Calculated properties

| formula | symmetry | functional | result |
|---|---|---|---|
| Pd2ZrSn | Fm-3m | r2SCAN0 | unit cell volume (Z = 4) 282.2 Å³ |
| SrTiPt2 | No. 65 | PBEsol | conventional cell volume 153.7 Å³; number of atoms in the cell 8; volume per atom 19.22 Å³ |